magnesium orthostannate (space group Pbam, orthorhombic) by SevenNet-l3i5 (machine-learned potential) => volume of the unit cell (Z = 2) 161.4 Å³, volume per atom 11.53 Å³
lead iron tantalate (space group R3m, rhombohedral) by r²SCAN+U => volume of the unit cell (hexagonal axes, 60 atoms) 777.0 Å³
As₂Ba₃H₃Mg₃Sb (space group R3, rhombohedral) by PET-MAD-S 1.6 (machine-learned potential) => volume of the unit cell (hexagonal axes, 36 atoms) 854.5 Å³
AuGeLa (space group P6₃mc, hexagonal) by MACE-MPA-0 (machine-learned potential) => volume of the unit cell 146.6 Å³, number of atoms in the cell 6
tantalum phosphide (space group P6̄m2, hexagonal) by WC => volume of the unit cell (2 atoms) 31.16 Å³, volume per atom 15.58 Å³
Al₂In₂N₅Sc (space group R3m, rhombohedral) by PBEsol => volume of the unit cell (hexagonal axes) 395.9 Å³, number of formula units Z 3, volume per atom 13.20 Å³
Ba₃O₁₂RbZr₄ (space group Im3̄m, cubic) by r²SCAN => volume of the unit cell (40 atoms) 597.2 Å³
F₄KU (space group P6̄, hexagonal) by r²SCAN => volume of the unit cell (18 atoms) 277.2 Å³
defect chalcopyrite zinc aluminum telluride by r²SCAN+rVV10 => volume of the unit cell (14 atoms) 428.1 Å³
Hf₂Rh₃ (space group I4/mmm, tetragonal) by PBEsol => volume of the unit cell (Z = 2) 162.1 Å³
Li2LaGaS4 (space group I-42m) by HSE06 => volume of the unit cell 318.2 Å³, number of atoms in the cell 16, volume per atom 19.89 Å³
Be₂N₂Zn (space group C2/m, monoclinic) by r²SCANh => volume of the unit cell (Z = 4) 163.2 Å³